Compound, Symmetry, Theory, Remark, Result
ZFO (ZnFe2O4), R-3, r2SCAN+U, -, magnetic moment 0.00 μB per formula unit
Ti3TaN2, P2_1/m, DFT-r2SCAN, -, magnetic moment per formula unit 0.00 μB
Na5GaGe2, P2_1/m, DFT-r2SCAN, -, magnetic moment per formula unit 0.00 μB
Co2Ge, Pnma, DFT-PBE, -, total spin moment 1.27 μB per formula unit
AgHgCdTe3, P-1, r2SCAN+rVV10, -, total magnetic moment per formula unit 0.00 μ_B
PdGeS3, C2/m, rev-vdW-DF2, -, magnetic moment 0.00 μB/formula unit
V2CrBC2, Cmcm, DFT-PBE, -, net moment 0.00 μB/formula unit
CrThSbO6, P-31c, r2SCAN+U, -, net magnetic moment 0.00 μB/formula unit
LaCrTeO6, P-31c, DFT-r2SCAN, -, net moment per formula unit 0.00 μB
Co3NiB2, Fmm2, DFT-PBEsol, other calculations of this phase find no net moment, total spin moment 2.18 μB/formula unit
Fr2RbCoF6, Fm-3m, r2SCAN+U, the magnetic order is undecided, total spin moment 0.00 μB per formula unit
YbNi5, P6/mmm, DFT-r2SCAN, the magnetic order is undecided, net magnetisation 2.77 μB per formula unit
UFeSi, Pnma, DFT-r2SCAN, -, net magnetisation 0.53 μB per formula unit
Ru16AgSi15, Fm-3m, DFT-r2SCAN, -, magnetic moment per formula unit 0.00 μB
FeCo7, Im-3m, r2SCAN+rVV10, -, net magnetisation 16.29 μB per formula unit
LiGd4O2N3, C2/m, DFT-r2SCAN, -, net magnetic moment 0.00 μB per formula unit
Au2Hg, Cmcm, DFT-r2SCAN, -, total magnetic moment 0.00 μB/formula unit
SbS2, C2/m, r2SCAN+rVV10, -, total spin moment 0.00 μB/formula unit
table salt (NaCl), P6_3/mmc, DFT-PBE, -, total spin moment 0.00 μB per formula unit
CsBiBr2F2, P4/mmm, DFT-r2SCAN, -, total spin moment 0.00 μB/formula unit
Mg2NiO3, P-3m1, HSE03, -, total spin moment 2.00 μB/formula unit
CsLa12Zn6Ge5AsO13, P2/m, DFT-r2SCAN, -, net magnetic moment 0.00 μB per formula unit
CsVCl6, R-3m, r2SCAN+rVV10, -, total magnetic moment per formula unit 0.00 μB
CdI2-type vanadium dichloride, -, rev-vdW-DF2, in its own antiferromagnetic order, magnetic moment per formula unit 0.00 μB
1T-chromium diselenide, -, optB88-vdW, -, magnetic moment 2.22 μB per formula unit
MnFeNi, Imm2, DFT-r2SCAN, another spin order may be lower, total spin moment per formula unit 6.92 μB
MnCrF4, I4/mcm, r2SCAN+rVV10, -, total magnetic moment per formula unit 1.00 μB
CaNiO3, C2/m, r2SCAN+U, -, net magnetic moment 0.00 μB/formula unit
Fe3NiN, Pm-3m, TM, -, net moment per formula unit 8.11 μB
Pr2MgGeO6, P2_1/c, DFT-HSE06, 4f moments left out, total magnetic moment per formula unit 0.00 μ_B
strontium tin oxide (SrSnO3), Imma, r2SCAN+rVV10, -, total magnetic moment 0.00 μB per formula unit
Sc6As5Se, C2/m, DFT-r2SCAN, -, total magnetic moment per formula unit 0.00 μ_B